Computed values

When CsInTe in Pnma is calculated with r2SCAN+rVV10, the ρ is 4.98 g cm⁻³, the formation energy with respect to competing phases is 75 meV/atom and the E_coh is 2.78 eV/atom.
We ran a learned potential on a-MgO–Al2O3–TiO2–SiO2 (65.9 mol% MgO, 19.8 mol% Al2O3, 8.4 mol% TiO2, 6 mol% SiO2) and found that its mass density is 2.966 g cm⁻³, its total atomic number density is 85.781 atoms/nm³ and its mean cationic coordination number is 4.664.